| crystal | space group | system | theory | remark | result |
|---|---|---|---|---|---|
| triclinic AgPm$_{3}$O$_{6}$ | P-1, #2 | - | r²SCAN shifted to the HSE06 gap | - | n(0) 2.23; high-frequency relative permittivity 4.98; real part of the complex refractive index at 589 nm 2.39; long-wavelength refractive-index anisotropy 0.420; birefringence at 589 nm 0.589; direct optical absorption onset E$_{onset}$ at 1 μm⁻¹ 2.66 eV |
| BaTa2O3(PO4)2 | R-3m | - | DFT-HSE06 | - | computed band gap E$_{g}$ 4.35 eV |
| orthorhombic Zn$_{7}$Ag$_{5}$Y | Imm2, #44 | - | DFT-r2SCAN | - | C$_{abs}$/V of a small sphere in water (400–700 nm) 23 μm²/μm³; C$_{abs}$/V of a small sphere in water (700–1350 nm) 2.0 μm²/μm³ |
| hexagonal BiBa$_{2}$Na$_{2}$Sb | P-6m2, #187 | - | r²SCAN+rVV10 | - | shortest Na–Bi distance 3.06 angstrom; shortest Na–Sb distance 3.06 angstrom; shortest Ba–Sb distance 3.74 angstrom |
| tetragonal Pt$_{6}$ScY | P4/mmm, #123 | - | DFT-r2SCAN | - | Y 4d partial density of states at the Fermi level per eV per Y atom 0.25; Sc 3d partial density of states at the Fermi level per eV per Sc atom 0.26; Pt 5d partial density of states at the Fermi level per eV per Pt atom 0.76 |
| Ag4P2S7 | C2/c | - | DFT-r2SCAN | - | B/G 2.37; longitudinal acoustic velocity 3.55 km s⁻¹; transverse speed of sound 1.84 km s⁻¹; average sound velocity 2.06 km s⁻¹; T$_{Debye}$ 221 K; theoretical minimum κ$_{L}$ 0.52 W/m-K |
| orthorhombic Al$_{3}$Ag$_{2}$Y$_{2}$ | Cmcm, #63 | - | DFT-r2SCAN | - | bare intraband plasma frequency ħω_p 3.22 eV; minimum principal-axis bare plasma energy ħω_p,min 2.89 eV; position of the lowest plasmon resonance 12.84 eV; plasmonic figure of merit −ε′/ε″ at 633 nm 0.05; solar absorptance of an opaque sample 43 %; fraction of daylight transmitted by a 10-nm-thick film 30 % |
| tetragonal AlZnPt$_{2}$Ca | I-4m2, #119 | - | DFT-r2SCAN | - | plasma energy 5.87 eV; RMS Fermi velocity 8.47 ×10⁵ m/s; bulk resistivity × electron mean free path 12.6 ×10⁻¹⁶ Ω m²; minimum unscreened plasma frequency 5.83 eV; maximum plasma frequency 5.95 eV; resistivity–mean free path product along the best axis 12.4 ×10⁻¹⁶ Ω m² |
| Pd7Al3 | C2/m | - | DFT-r2SCAN | metallic, and in good metals electrons carry most of the heat | B/G 2.84; longitudinal acoustic velocity 5.20 km s⁻¹; transverse speed of sound 2.54 km s⁻¹; average sound velocity 2.86 km s⁻¹; T$_{Debye}$ 350 K; theoretical minimum κ$_{L}$ 0.97 W/m-K |
| beta-Mg2P2O7 | C2/m | holes | r²SCAN with spin–orbit coupling | - | S (300 K, doping 1e+18 cm⁻³) 641 uV/K; S (300 K, doping 1e+19 cm⁻³) 444 uV/K; S (300 K, doping 1e+20 cm⁻³) 251 uV/K; S (300 K, doping 1e+21 cm⁻³) 93 uV/K |
| monoclinic InNi$_{2}$Mg$_{8}$ | C2/m, #12 | - | DFT-r2SCAN | - | average Mg Bader charge 1.34 e; average Ni Bader charge -4.02 e; average In Bader charge -2.65 e |
| AuAlSe2 | Ibam | Al vacancy, in the growth that favours it most | r²SCAN+rVV10 with HSE06 band edges | - | formation energy (charge 0, Fermi level at VBM) 2.41 eV; formation energy (charge -1, Fermi level at VBM) 2.47 eV; formation energy (charge -2, Fermi level at VBM) 2.97 eV; formation energy (charge -3, Fermi level at VBM) 4.15 eV |